| compound | theory | remark | result |
|---|---|---|---|
| Pnma SrCaSi(100) on F-43m InAs(110) | r2SCAN+rVV10 with HSE06 band edges | - | valence band offset ΔEv (positive if lower in InAs) 0.26 eV; conduction band offset ΔEc (positive if lower in InAs) 0.81 eV |
| trigonal Ho₂O₂Se(01-11) deposited on c-BN(110) | r2SCAN+rVV10 with HSE06 band edges | 4f levels left out | valence band offset ΔEv (positive if lower in BN) 1.53 eV; conduction band offset ΔEc (positive if lower in BN) -1.30 eV |
| rock-salt KI(110) deposited on hexagonal SrCuAs(10-12), fit 2 | r2SCAN+rVV10 with HSE06 band edges | - | valence band offset ΔEv (positive if lower in SrCuAs) -3.73 eV; conduction band offset ΔEc (positive if lower in SrCuAs) 0.456 eV |
| C2/m As2Te3(001) on R-3m SmSI(0001) | r2SCAN+rVV10 with HSE06 band edges | 4f levels left out | valence band offset ΔEv (positive if lower in SmSI) 1.92 eV; conduction band offset ΔEc (positive if lower in SmSI) -0.595 eV |
| tetragonal MgSiAs₂(101) deposited on tetragonal ZnSnP₂(101), fit 2 | r2SCAN+rVV10 with HSE06 band edges | not checked against measurements | valence band offset ΔEv (positive if lower in ZnSnP₂) -0.13 eV; conduction band offset ΔEc (positive if lower in ZnSnP₂) -0.09 eV |
| rock-salt CdO(100) deposited on tetragonal Ga₂AsP(100) [zincblende (110)] | r2SCAN+rVV10 with HSE06 band edges | - | valence band offset ΔEv (positive if lower in Ga₂AsP) -1.69 eV; conduction band offset ΔEc (positive if lower in Ga₂AsP) -2.58 eV |
| perovskite SrBiO₃(011) deposited on monoclinic InGa₃N₄(010) [wurtzite (11-20)] | r2SCAN+rVV10 with HSE06 band edges | - | valence band offset ΔEv (positive if lower in InGa₃N₄) 0.0649 eV; conduction band offset ΔEc (positive if lower in InGa₃N₄) -1.03 eV |
| cubic CaTe(100) deposited on orthorhombic Sc₂S₃(111) | r2SCAN+rVV10 with HSE06 band edges | - | valence band offset ΔEv (positive if lower in Sc₂S₃) 1.51 eV; conduction band offset ΔEc (positive if lower in Sc₂S₃) 1.60 eV |
| chalcopyrite MgGeP₂(110) deposited on cubic SiGe(110) | r2SCAN+rVV10 with dielectric-dependent hybrid r2SCAN band edges | not checked against measurements | valence band offset ΔEv (positive if lower in SiGe) -1.25 eV; conduction band offset ΔEc (positive if lower in SiGe) 0.00 eV |
| cubic RbAu(110) deposited on tetragonal SnO₂(100) | r2SCAN+rVV10 with HSE06 band edges | - | valence band offset ΔEv (positive if lower in SnO₂) 3.14 eV; conduction band offset ΔEc (positive if lower in SnO₂) 0.471 eV |
| orthorhombic BaTiO₃(010) deposited on cubic ZrOS(110) | r2SCAN+rVV10 with HSE06 band edges | - | valence band offset ΔEv (positive if lower in ZrOS) -1.94 eV; conduction band offset ΔEc (positive if lower in ZrOS) -1.90 eV |
| half-Heusler LiZnN(110) deposited on cubic HfO₂(110) | r2SCAN+rVV10 with HSE06 band edges | - | valence band offset ΔEv (positive if lower in HfO₂) 1.84 eV; conduction band offset ΔEc (positive if lower in HfO₂) -1.69 eV |
| I4/mcm SrS2(100) on P-3m1 La2O2S(01-11) | r2SCAN+rVV10 with HSE06 band edges | - | valence band offset ΔEv (positive if lower in La₂O₂S) 1.39 eV; conduction band offset ΔEc (positive if lower in La₂O₂S) -0.31 eV |
| cubic Si(110) deposited on half-Heusler HoNiSb(110) | r2SCAN+rVV10 with HSE06 band edges | 4f levels left out | valence band offset ΔEv (positive if lower in HoNiSb) -0.30 eV; conduction band offset ΔEc (positive if lower in HoNiSb) 0.40 eV |
| cubic BAs(110) deposited on layered antiperovskite Na₄OI₂(001) | r2SCAN+rVV10 with HSE06 band edges | - | valence band offset ΔEv (positive if lower in Na₄OI₂) 0.218 eV; conduction band offset ΔEc (positive if lower in Na₄OI₂) -1.75 eV |
| R-3m RbDyS2(10-14) on Fd-3m Ge(110) | r2SCAN+rVV10 with HSE06 band edges | 4f levels left out | valence band offset ΔEv (positive if lower in Ge) -1.99 eV; conduction band offset ΔEc (positive if lower in Ge) 0.480 eV |